Simulation summary

[r²SCAN+rVV10] CsIr₄Ge₃ in P4/mmm: D_calc = 11.07 g/cm3, formation energy with respect to competing phases = 125 meV/atom, atomisation energy per atom = 5.58 eV/atom, density of states at the Fermi level = 0.32 per eV per atom
[r2SCAN] Hf₅Ti₂B₂ in P2₁: D_calc = 10.82 g/cm3, formation energy with respect to competing phases = 80 meV/atom, atomisation energy per atom = 6.27 eV/atom, density of states at the Fermi level = 0.63 per eV per atom
[revTPSS] CoRu₃ in P6₃/mmc: D_calc = 12.00 g/cm3, density of states at the Fermi level = 0.96 per eV per atom
[r²SCAN+rVV10] Ga₂₀Ge₂₅As₆Se₄₉ glass (remark: a learned potential made the glass): material density = 4.79 g/cm3